DFT results

r²SCAN predicts that Al$_{3}$P$_{2}$As (Imm2, no. 44) (-1.6% biaxial strain in the (001) plane) has a longest Al–X distance (X = first-shell neighbor) of 2.438 Å and an out-of-plane strain normal to (001) of 1.525 %.
r²SCAN gives ordered Sc$_{0.25}$Ga$_{0.25}$Al$_{0.5}$N (Pmm2, no. 25) (+1% biaxial strain in the (001) plane) a longest Al–X distance (X = first-shell neighbor) of 1.921 Å and an out-of-plane strain normal to (001) of -1.259 %.